Calculated properties

Within r²SCAN + SOC, BeVF₄ (Cmcm, No. 63) is found to have an orbital moments (spins along a, V) of -0.028 μB and an orbital moments (spins along b, V) of -0.028 μB.

Within r²SCAN + SOC, Y₄CoGa₃ (Pmm2, No. 25) is found to have an orbital moments (spins along c, Co) of 0.090 μB and an orbital moments (spins along a, Co) of 0.074 μB.

Zr₆CrAl₂ (P6̄2m, No. 189) was studied in r²SCAN + SOC, where its orbital moments (spins along [210], Cr) equals -0.032 μB and its orbital moments (spins along b, Cr) equals -0.033 μB.

Rb₂NaMnO₄ (P2₁/m, No. 11) was studied in r²SCAN + SOC, where its orbital moments (spins along b, Mn) equals -0.021 μB.

Within r²SCAN + SOC, L12 Pd3Pt (Pm-3m) is found to have an orbital moments (spins along a, Pd) of 0.020 μB and an orbital moments (spins along a, Pt) of 0.188 μB.

Co₂MnTe₆ (C2/m, No. 12) was studied in r²SCAN + SOC, where its orbital moments (spins along b, Co) equals 0.014 μB and its orbital moments (spins along b, Mn) equals 0.052 μB.

Zr₃CoIr₂Al₃ (P6̄2m, No. 189) was studied in r²SCAN + SOC, where its orbital moments (spins along [210], Co) equals 0.043 μB.

Within r²SCAN + SOC, FeCo2NiN (P4/mmm) is found to have an orbital moments (spins along c, Ni) of 0.055 μB, an orbital moments (spins along c, N) of 0.003 μB and an orbital moments (spins along a, Co) of 0.057 μB.

VCo₂Ga₃ (P4/mmm, No. 123) was studied in r²SCAN + SOC, where its orbital moments (spins along c, V) equals -0.020 μB, its orbital moments (spins along c, Co) equals 0.037 μB and its orbital moments (spins along a, V) equals -0.025 μB.

Within r²SCAN + SOC, Rh2VGe (Cmcm) is found to have an orbital moments (spins along c, Rh) of 0.005 μB, an orbital moments (spins along c, V) of -0.009 μB, an orbital moments (spins along b, Rh) of 0.003 μB and an orbital moments (spins along b, V) of 0.000 μB.

Fe₃Co₄Zn (P4/mmm, No. 123) was studied in r²SCAN + SOC, where its orbital moments (spins along c, Co) equals 0.056 μB and its orbital moments (spins along a, Co) equals 0.060 μB.

FeIr₈ (I4/mmm, No. 139) was studied in r²SCAN + SOC, where its orbital moments (spins along a, Fe) equals 0.090 μB.